Computed values

Ca6AlSbO2 (space group Fm-3m) by DFT (r2SCAN) -> D_calc 3.16 g/cm^3, energy relative to the most stable decomposition products -15 meV per atom, cohesion energy 4.13 eV/atom, density of states at the Fermi energy 0.02 per eV per atom
bismuth orthoniobate (BiNbO4) (space group Cc) by r2SCAN+U -> D_calc 7.18 g/cm^3, energy relative to the most stable decomposition products 14 meV per atom [lab value: BiNbO4 (phase not stated): density = 7.297 g/cm³ (from XRD lattice parameters)]